Calculated properties

At the DFT (PBE) level, KNa2Bi (Fm-3m) shows a calculated density of 3.86 g/cm3, a formation energy with respect to competing phases of 0 meV per atom, a cohesive energy of the solid of 1.79 eV/atom and a N(E_F) of 0.003 per eV per atom. According to DFT (r2SCAN), BaPdAl (I41md) has a calculated density of 5.44 g/cm3, a formation energy with respect to competing phases of 125 meV per atom, a cohesive energy of the solid of 3.76 eV/atom and a N(E_F) of 0.71 per eV per atom. At the r2SCAN+U+rVV10 level, Rb3CrCl5 (C2/c) shows a calculated density of 3.10 g/cm3 and a formation energy with respect to competing phases of 55 meV per atom. At the r2SCAN+D4 level, Bi2WO6 (BWO) (Fmm2) shows a calculated density of 9.37 g/cm3 and a formation energy with respect to competing phases of 11 meV per atom. Experimentally, Bi2WO6 (Pca21) has a density of 9.5 g/cm³. According to DFT (r2SCAN), Li5Pd2 (Ibam) has a calculated density of 3.86 g/cm3, a formation energy with respect to competing phases of 70 meV per atom, a cohesive energy of the solid of 2.53 eV/atom and a N(E_F) of 0.28 per eV per atom. At the DFT (r2SCAN) level, SrAl2As2 (R-3m) shows a calculated density of 3.90 g/cm3, a formation energy with respect to competing phases of 48 meV per atom and a cohesive energy of the solid of 3.76 eV/atom. According to DFT (r2SCAN), Li2PdPb (Fm-3m) has a calculated density of 8.43 g/cm3, a cohesive energy of the solid of 2.90 eV/atom and a N(E_F) of 0.305 per eV per atom. According to r2SCAN+rVV10, BaAuTeF (P4/nmm) has a calculated density of 8.37 g/cm3, a formation energy with respect to competing phases of 55 meV per atom and a cohesive energy of the solid of 4.45 eV/atom. At the DFT (r2SCAN) level, TiCo3Si2 (P6/mmm) shows a calculated density of 6.47 g/cm3, a formation energy with respect to competing phases of 200 meV per atom, a cohesive energy of the solid of 5.12 eV/atom and a N(E_F) of 0.51 per eV per atom. According to r2SCAN+rVV10, SrInSn2 (I4/mcm) has a calculated density of 6.36 g/cm3, a formation energy with respect to competing phases of 48 meV per atom, a cohesive energy of the solid of 3.32 eV/atom and a N(E_F) of 0.39 per eV per atom. According to DFT (r2SCAN), LuF3 (lutetium trifluoride) (Pm-3m) (non-spin-polarized) has a calculated density of 4.89 g/cm3 and a cohesive energy of the solid of 6.01 eV/atom. As measured, LuF3 (Pnma) has a density of 8.33 g/cm³ (given as specific gravity). At the DFT (r2SCAN) level, SrPtGe (I41md) shows a calculated density of 8.28 g/cm3, a cohesive energy of the solid of 4.73 eV/atom and a N(E_F) of 0.373 per eV per atom. At the DFT (r2SCAN) level, Hf2V2AlC2N (P63/mmc) shows a calculated density of 8.96 g/cm3, a formation energy with respect to competing phases of 71 meV per atom, a cohesive energy of the solid of 6.71 eV/atom and a N(E_F) of 0.26 per eV per atom. According to DFT (r2SCAN), ScFe2P2 (I4/mmm) has a calculated density of 5.75 g/cm3, a cohesive energy of the solid of 4.87 eV/atom and a N(E_F) of 0.46 per eV per atom. According to DFT (r2SCAN), Os2AgAu2Al3 (P4mm) has a calculated density of 13.26 g/cm3, a formation energy with respect to competing phases of 43 meV per atom, a cohesive energy of the solid of 4.93 eV/atom and a N(E_F) of 0.35 per eV per atom. According to r2SCAN+U, La2AlVO6 (P21/c) has a calculated density of 6.51 g/cm3. At the DFT (PBE) level, LuCuS2 (Pnma) shows a calculated density of 6.27 g/cm3, a formation energy with respect to competing phases of 6 meV per atom and a cohesive energy of the solid of 4.79 eV/atom. At the r2SCAN+U level, Mn7O8(AsO4) (F-43m) shows a calculated density of 4.90 g/cm3, a formation energy with respect to competing phases of 53 meV per atom and a N(E_F) of 0.23 per eV per atom. At the DFT (r2SCAN) level, CaRh5Ge3 (Cmcm) shows a calculated density of 8.37 g/cm3, a cohesive energy of the solid of 5.08 eV/atom and a N(E_F) of 0.82 per eV per atom. According to rev-vdW-DF2, Ba3N2 (tribarium dinitride) (R-3m) has a calculated density of 5.09 g/cm3 and a N(E_F) of 0.588 per eV per atom. In the lab, Ba3N2 (phase not stated) shows a density of 4.78 g/cm³ (298 K). According to DFT (r2SCAN), Zr3Mo3GeP2 (P-62m) has a calculated density of 7.78 g/cm3, a formation energy with respect to competing phases of 72 meV per atom, a cohesive energy of the solid of 5.82 eV/atom and a N(E_F) of 0.61 per eV per atom. At the DFT (r2SCAN) level, LaCuSn (P63/mmc) shows a calculated density of 7.06 g/cm3, a formation energy with respect to competing phases of -50 meV per atom, a cohesive energy of the solid of 4.36 eV/atom and a N(E_F) of 0.17 per eV per atom. According to DFT (r2SCAN), CsRbAgAu (F-43m) has a calculated density of 5.61 g/cm3, a formation energy with respect to competing phases of 100 meV per atom, a cohesive energy of the solid of 2.02 eV/atom and a N(E_F) of 0.00 per eV per atom. At the DFT (PBE) level, TmIr3B4 (P63/m) shows a calculated density of 14.53 g/cm3, a formation energy with respect to competing phases of 8 meV per atom and a N(E_F) of 0.11 per eV per atom.